MgMn2SnO6 in R3
functional: r2SCAN+U
highest phonon frequency: 642 cm-1
mean phonon frequency: 368 cm-1
Debye temperature of the mean phonon frequency: 706 K
widest phonon gap: 17 cm-1
zero point energy: 68.5 meV/atom
isochoric specific heat at 298 K: 0.543 J/(g K)